Calculations on ilmenite-type SnZnO₃ with DFT-PBEsol yield a conventional cell volume (hexagonal axes, Z = 6) of 343.4 Å³.
Calculations on Sc2SbTe5 (space group P1) with r²SCAN+rVV10 yield a unit-cell volume of 1253 Å³ and a number of formula units Z of 5.
Calculations on Nb₃Hf₃B₄ (space group Amm2, No. 38) with PET-OMat-S (machine-learned potential) yield a cell volume (Z = 2) of 273.5 Å³.
With r²SCAN+rVV10, we obtain for hexagonal La₂O₂S a unit cell volume (Z = 1) of 98.30 Å³ and a volume per atom of 19.66 Å³.